DFT results

Calculations on the (Si_Hf + Ta_Hf) complex in ordered Hf0.5Zr0.5O2 [Pc] (atomically ordered alloy) with HSE06 hybrid DFT (remark: some electrons of Si_Hf–Ta_Hf(-4) may be the host's own; Si_Hf–Ta_Hf(-4) may not be converged; shallow levels aren't counted) yield a lowest stable q of -4 e. With HSE06 hybrid DFT, we obtain for the (Mg_Zn + V_Ga) complex in monoclinic InGaZnO4 [P2/m] (atomically ordered alloy) (remark: shallow levels aren't counted) a lowest stable q of -3 e. Calculations on the (C_N + Zn_Al) complex in AlN with HSE06 hybrid DFT (remark: shallow levels aren't counted) yield a lowest stable q of -2 e. With HSE06 hybrid DFT, we obtain for the (Sn_Zn + V_O) complex in ZnO (remark: shallow levels aren't counted) a lowest stable q of 2 e. With HSE06 hybrid DFT, we obtain for the (Zr_Hf + Li_i) complex in monoclinic HfO2 (remark: some electrons of Zr_Hf–Li_i(-1) may be the host's own; shallow levels aren't counted) a lowest stable q of -1 e. With HSE06 hybrid DFT, we obtain for the (F_i + F_i) complex in c-In2O3 (remark: F_i–F_i can rearrange into a lower defect; shallow levels aren't counted) a lowest stable q of -2 e. Calculations on the (F_O + Mg_Ti) complex in rutile (TiO2) with HSE06 hybrid DFT (remark: sensitive to the host's soft mode; shallow levels aren't counted) yield a lowest stable q of -1 e. With HSE06 hybrid DFT, we obtain for the (Sn_Si + Cl_i) complex in Si (remark: shallow levels aren't counted) a lowest stable q of 0 e.